First-principles data

Cs2Zn3SnP4 (Cm) / HSE / calculated E_gap 0.82 eV